According to r2SCAN+U, PtVO₄ in C2/m has a κL along a at 300 K (BTE, r2SCAN+U) of 10.53 W/(m·K), a b-axis κL at 300 K from the phonon BTE with r2SCAN+U of 13.74 W/(m·K), a lattice thermal conductivity along the c axis at 300 K (BTE, r2SCAN+U) of 25.29 W/(m·K), a largest principal value of the r2SCAN+U BTE lattice thermal conductivity tensor at 300 K of 26.20 W/(m·K), a MFP above which phonons contribute half of κL at 300 K from the Boltzmann transport equation with r²SCAN+U of 85.9 nm and a r2SCAN+U BTE mean phonon thermal conductivity at 300 K neglecting phonon-isotope scattering of 16.76 W/(m·K).
At the r2SCAN+U level, Ca6AlCr3Si6O24 in C2/c (remark: without scattering by spins) shows a κL along a at 300 K (BTE, r2SCAN+U) of 9.11 W/(m·K), a b-axis κL at 300 K from the phonon BTE with r2SCAN+U of 9.33 W/(m·K), a lattice thermal conductivity along the c axis at 300 K (BTE, r2SCAN+U) of 9.28 W/(m·K), a largest principal value of the r2SCAN+U BTE lattice thermal conductivity tensor at 300 K of 9.88 W/(m·K) and a r2SCAN+U BTE mean phonon thermal conductivity at 300 K neglecting phonon-isotope scattering of 9.48 W/(m·K).